Computed values

Measurements on BaO (Fm-3m) find a linear thermal expansion coefficient of 12.8 10⁻⁶/K (NaCl type, mean coefficient on heating, labelled alpha-1000). At the DFT (PBEsol) level, rock-salt BaO (space group Fm-3m) (remark: doubtful: two programs disagree under PBEsol) shows a directionally averaged linear coefficient of thermal expansion (CTE) at room temperature of 15.11 ppm/°C.
At the r2SCAN meta-GGA level, nickel ditelluride (space group #205) (remark: doubtful: the k-mesh, or the interpolation on it, may be too coarse) shows a directionally averaged linear coefficient of thermal expansion (CTE) at room temperature of 16.99 ppm/°C and a Grüneisen parameter at room temperature of 2.175.
In experiments on PbTiO3 (P4mm), the linear thermal expansion coefficient is -4.5 10⁻⁶/K (298 to 623 K). According to DFT (PBEsol), tetragonal perovskite lead titanium oxide (remark: doubtful: two programs disagree under PBEsol) has a directionally averaged linear coefficient of thermal expansion (CTE) at room temperature of 0.835 ppm/°C.